First-principles data

cubic As₃Ga₄P [P4̄3m], arsenic vacancy by HSE -> transition level above valence band (+3/+1) 0.13 eV, transition level below conduction band (+3/+1) 1.54 eV, transition level above valence band (+1/-1) 0.80 eV, transition level below conduction band (+1/-1) 0.88 eV
SrPtGa2 [Cmcm] by r²SCAN -> permittivity at 633 nm (ε1) -7.2, permittivity at 633 nm (ε2) 17